{"formula": "L12 Pt₃Ge", "xc": "HSE06 hybrid DFT", "unit cell volume (4 atoms) [Å³]": 60.28, "volume per atom [Å³]": 15.07}
{"formula": "LiNi2Al5", "sg": "I4/mmm", "xc": "r2SCAN meta-GGA", "unit cell volume (Z = 2) [Å³]": 222.6}
{"formula": "YbYGe₂O₇", "sg": "C2, #5", "xc": "r2SCAN meta-GGA", "unit cell volume [Å³]": 304.7, "number of atoms in the cell": 22}
{"formula": "yttrium zirconium silicide Y₄ZrSi₃", "sg": "I4/mcm, #140", "xc": "r2SCAN meta-GGA", "unit cell volume (Z = 4) [Å³]": 753.0}
{"formula": "pyrite CoS₂", "xc": "SevenNet-0 (machine-learned potential)", "unit cell volume [Å³]": 166.9, "number of formula units Z": 4}
{"formula": "lead zirconium titanium oxide Pb₃Zr₂TiO₉", "sg": "Pm, #6", "xc": "DFT (PBEsol)", "unit cell volume [Å³]": 207.8, "number of atoms in the cell": 15}
{"formula": "C₈H₆Br₂HgN₄", "sg": "P2₁/c, #14", "xc": "r2SCAN+rVV10", "unit cell volume [Å³]": 537.6, "number of atoms in the cell": 42, "volume per atom [Å³]": 12.80}
{"formula": "SnGeSe₄", "sg": "C2, #5", "xc": "PET-OMat-S (machine-learned potential)", "unit cell volume [Å³]": 386.4, "number of formula units Z": 2, "volume per atom [Å³]": 32.20}
{"formula": "TiNb2Ru3", "sg": "P4/mmm", "xc": "BEEF-vdW", "unit cell volume (Z = 1) [Å³]": 93.48}
{"formula": "strontium vanadium oxide SrVO₃", "sg": "P2₁/m, #11", "xc": "r2SCAN meta-GGA", "unit cell volume (Z = 2) [Å³]": 151.3}
{"formula": "tantalum niobium phosphide TaNbP₂", "sg": "Pc, #7", "xc": "DFT (PBEsol)", "unit cell volume [Å³]": 124.1, "number of formula units Z": 2}
{"formula": "KTlCdSnTe₄", "sg": "I222, #23", "xc": "revTPSS", "unit cell volume (16 atoms) [Å³]": 527.7}
{"formula": "UMn₂Sn₂ intermetallic", "sg": "I4/mmm, #139", "xc": "DFT (PBEsol)", "remark": "not the ground state", "unit cell volume [Å³]": 196.1, "number of formula units Z": 2, "volume per atom [Å³]": 19.61}
{"formula": "LiBaBi", "sg": "P-6m2", "xc": "MS2", "unit cell volume [Å³]": 99.73, "number of atoms in the cell": 3}
{"formula": "MgTl₂SiTeSe₃", "sg": "Cm, #8", "xc": "DFT (PBEsol)", "unit cell volume (16 atoms) [Å³]": 431.4}
{"formula": "lanthanum antimonide La₂Sb", "sg": "I4/mmm, #139", "xc": "r2SCAN meta-GGA", "unit cell volume (12 atoms) [Å³]": 396.5}
{"formula": "Be₄MnZn intermetallic", "sg": "F4̄3m, #216", "xc": "PET-OMat-S (machine-learned potential)", "unit cell volume (Z = 4) [Å³]": 229.7, "volume per atom [Å³]": 9.571}
{"formula": "calcium thallium indium bromide CaTlInBr₄", "sg": "Cm, #8", "xc": "optPBE-vdW", "unit cell volume (14 atoms) [Å³]": 488.3, "volume per atom [Å³]": 34.88}
{"formula": "Na2ZrCl6", "sg": "I4/m", "xc": "r2SCAN+D3(BJ)-ATM", "unit cell volume [Å³]": 475.0, "number of atoms in the cell": 18}
{"formula": "lithium cerium uranium sulfide Li₃Ce₂US₆", "sg": "C2/m, #12", "xc": "r2SCAN meta-GGA", "unit cell volume [Å³]": 535.2, "number of formula units Z": 2}
{"formula": "gallium antimonide GaSb", "sg": "Immm, #71", "xc": "PET-MAD-S 1.6 (machine-learned potential)", "unit cell volume [Å³]": 93.30, "number of atoms in the cell": 4}
{"formula": "InAl5As4P2", "sg": "P3m1", "xc": "PET-OMAD-S (machine-learned potential)", "unit cell volume (Z = 1) [Å³]": 274.5}
{"formula": "scandium indium sulfide Sc₃InS₆", "sg": "R3, #146", "xc": "DFT-LDA", "unit cell volume (hexagonal axes) [Å³]": 610.1, "number of formula units Z": 3, "volume per atom [Å³]": 20.34}
{"formula": "TaSn", "sg": "P6/mmm", "xc": "TPSS", "unit cell volume (Z = 3) [Å³]": 138.0}